In2V2O7 (Fd-3m) by r2SCAN+U → energy above hull 69 meV/atom, density 6.18 g/cm³
TlAgUSe4 (P-1) by r2SCAN+rVV10 → volume 25.6 Å³/atom
Ba2LaInS5 (Cmc2_1) by r2SCAN+rVV10 → energy above hull 24 meV/atom, cohesive energy 5.02 eV/atom, density 4.61 g/cm³
ordered PtS1.5Se0.5 (C2/m), two-dimensional crystal, 1 layer by rev-vdW-DF2 (remark: doubtful) → mean electron effective mass 0.36 m_e
Na2CeGeTe4 (P2/m) by r2SCAN+rVV10 → nearest neighbours (Ge–Te) 3.00 Å, nearest neighbours (Ce–Te) 3.04 Å, nearest neighbours (Na–Te) 3.19 Å
olivine-type Mg2GeS4, vacancy on the Mg sublattice, site 4c at 0.23 0.25 0.5, in the growth that favours it most by r2SCAN with HSE06 band edges (remark: further charges may be stable) → formation energy with Fermi level in mid gap 1.34 eV
YCoAl (Pnma) by r2SCAN meta-GGA → field gradient Vzz (Al) -1.80 ×10²¹ V/m², field gradient's asymmetry (Al) 0.04, quadrupole coupling size (Al) 6.38 MHz, highest NQR line (Al) 1.91 MHz
Au2PdGa (P4/mmm) by r2SCAN meta-GGA → permittivity at 633 nm (ε1) -4.2, permittivity at 633 nm (ε2) 20
Ag3SnP7 (P2_1/m), (010)-oriented surface, outermost layer a half layer of AgSnP, subsurface Ag, from the bulk band edges by r2SCAN meta-GGA → surface ionization energy 4.70 eV
Rh3SiB (P2_1/m) by r2SCAN meta-GGA → formation energy -0.56 eV/atom
TiNbGe (I4/mmm) by r2SCAN meta-GGA → density of states within about 0.2 eV of the Fermi level 0.544 states/eV per atom, Drude plasma energy (mean over directions) 4.291 eV, Drude plasma energy (in the basal plane) 4.575 eV, Drude plasma energy (along c) 3.658 eV, resistivity times mean free path, ρλ (mean over directions) 13.22 10⁻¹⁶ Ω m², resistivity times mean free path, ρλ (in the basal plane) 12.25 10⁻¹⁶ Ω m²
K4NaCuAs2 (P6_3/mmc) by r2SCAN+rVV10 → electron density of states mass 0.26 m_e, effective density of conduction states at 300 K 3.4e+18 per cm³, distance to the next conduction band 0.80 eV, hole mass 3.2 m_e, hole density of states mass 10 m_e, effective density of valence states at 300 K 8.4e+20 per cm³
Rb2MnI2Cl4 (I4/mmm) by r2SCAN+U+rVV10 shifted to the HSE06 gap → calculated onset above band gap 0.67 eV, onset of direct absorption at 10 per μm 1.85 eV, direct absorption at 589 nm 43 per μm, efficiency of an ideal solar cell 0.5 μm thick by direct absorption 12.3 %
AsSe2 (C2/m), (31-2)-oriented surface, outermost layer Se, subsurface Se and Se by r2SCAN+rVV10 → outer atoms move out from slab middle (Se) 0.03 Å
K2Ag2NpS4 (C2/m) by HSE06 hybrid DFT → calculated band gap 1.84 eV
Ag2Mn3(P2O7)2 (P-1) by r2SCAN+U and HSE06 → electronic permittivity 3.06, ionic permittivity 5.71, refractive index 1.75, birefringence 0.017, reflectance below the gap 0.074, electronic polarisability 26.6 Å³ per formula unit